Simulation summary

Li2O3Ta (space group No. 12) / r2SCAN meta-GGA / isochoric specific heat at 298 K 0.473 J/(g K)
KSn(C2O4)F (space group P21/c) / r2SCAN+rVV10 / isochoric specific heat at 298 K 0.584 J/(g K)
collinsite (Ca2Mg(PO4)2·2H2O) / r2SCAN meta-GGA / isochoric specific heat at 298 K 0.828 J/(g K)
PbZrS3 (space group Pnma) / r2SCAN meta-GGA / isochoric specific heat at 298 K 0.293 J/(g K)